Computed values

[r²SCAN+U] K6FeF12 (space group R-3): unit-cell volume (hexagonal axes) = 1045 Å³, number of atoms in the cell = 57, volume per atom = 18.33 Å³
[r²SCAN+U] VLi2NaF6 (space group R3): cell volume (hexagonal axes, Z = 3) = 328.5 Å³
[rev-vdW-DF2] La2CuAl3 (space group Cm): unit-cell volume = 275.1 Å³, number of atoms in the cell = 12, volume per atom = 22.93 Å³
[BEEF-vdW] NaGaTe2 (space group I4/mcm): volume of the unit cell = 481.9 Å³, number of formula units Z = 4, volume per atom = 30.12 Å³
[r²SCAN] NiCoZr4 (space group I422): cell volume V (12 atoms) = 218.7 Å³, volume per atom = 18.23 Å³
[HISS] TiTe4 (space group P4/mcc): unit-cell volume = 292.0 Å³, number of formula units Z = 2, volume per atom = 29.20 Å³
[r²SCAN+D3(BJ)-ATM] CdMg2CaO4 (space group Cmmm): unit cell volume (Z = 2) = 185.0 Å³
[PBEsol] Al4GaZn3 (space group R-3m): unit cell volume (hexagonal axes) = 373.2 Å³, number of formula units Z = 3, volume per atom = 15.55 Å³